## SrZnNiF6 in P-31c, No. 163
r2SCAN+U results
first-neighbor distance r(Ni–F): 2.01 Å
first-neighbor distance r(Zn–F): 2.03 Å
first-neighbor distance r(Sr–F): 2.44 Å

## Cd2CoF6 in P4_2/mnm, No. 136
r2SCAN+U results
first-neighbor distance r(Co–F): 2.03 Å
first-neighbor distance r(Cd–F): 2.20 Å

## BaAg2F8 in I-4, No. 82
r²SCAN results
first-neighbor distance r(Ag–F): 1.90 Å
first-neighbor distance r(Ba–F): 2.56 Å

## Cs3KBi2O5 in Cm, No. 8
r2SCAN+rVV10 results
first-neighbor distance r(Bi–O): 2.02 Å
first-neighbor distance r(K–O): 2.64 Å
first-neighbor distance r(Cs–O): 2.94 Å